MgTcO<sub>4</sub>F (C2/c, no. 15) by r²SCAN+rVV10 -> unit cell volume (28 atoms) 396.2 Å³
KSe<sub>3</sub> (C2/m, no. 12) by r2SCAN meta-GGA -> conventional cell volume 486.1 Å³, number of formula units Z 4, volume per atom 30.38 Å³
Be<sub>3</sub>SiAs<sub>2</sub>Se<sub>2</sub> (Pmc2<sub>1</sub>, no. 26) by r²SCAN+rVV10 -> unit cell volume (16 atoms) 287.4 Å³
Al<sub>3</sub>PAs<sub>2</sub> (Immm, no. 71) by DFT-LDA -> unit-cell volume 204.3 Å³, number of atoms in the cell 12
NaICl<sub>2</sub> (R-3m, no. 166) by GGA-PBEsol -> unit cell volume (hexagonal axes, Z = 3) 351.7 Å³
CaHg<sub>4</sub>S<sub>3</sub>Te<sub>2</sub> (R3m, no. 160) by HSE06 hybrid DFT -> unit cell volume (hexagonal axes, 30 atoms) 922.3 Å³
NiAs-type PdTe by r²SCAN+rVV10 -> volume of the conventional unit cell 85.72 Å³, number of atoms in the cell 4
CsRbCdNiF<sub>6</sub> (F-43m, no. 216) by HSE06 hybrid DFT (remark: not the ground state) -> unit cell volume 638.5 Å³, number of formula units Z 4, volume per atom 15.96 Å³